First-principles data

orthorhombic RbGeCl3 (No. 63) was studied in DFT (LDA) (remark: doubtful: it includes the strain energy of another functional's geometry), where its ΔE (vs. R-3 phase) equals -51.55 meV per atom.

Within DFT (r2SCAN), LiNbO3-type TiZnO3 (No. 161) is found to have a ΔE (vs. R-3 phase) of 26.11 meV per atom.